DFT results

r2SCAN+SOC gives hexagonal Mn<sub>4</sub>CoAuN<sub>2</sub> (space group P-6m2, #187) an orbital moments (spins along a, Co) of 0.061 μB, an orbital moments (spins along a, Au) of 0.016 μB, an orbital moments (spins along c, Co) of 0.081 μB and an orbital moments (spins along c, Au) of 0.002 μB. r2SCAN+SOC predicts that YMn2Ga2C (space group P4/mmm, no. 123) has an orbital moments (spins along c, C) of -0.003 μB and an orbital moments (spins along a, C) of 0.000 μB.